{"formula": "Ta2CoRhGe2", "sg": "Pm, No. 6", "xc": "r2SCAN meta-GGA", "E_above_hull [meV/atom]": 19, "cohesive energy [eV atom⁻¹]": 6.17, "density ρ [g/cc]": 11.36, "energy of formation including the spin-orbit interaction [eV atom⁻¹]": -0.524}
{"formula": "chalcopyrite CuAlSe2", "sg": "I-42d, No. 122", "case": "As(Cu), 1 in 10", "xc": "r2SCAN meta-GGA", "cell parameter a [Å]": 5.619, "c [Å]": 11.14, "volume change per atom [%]": 1.754}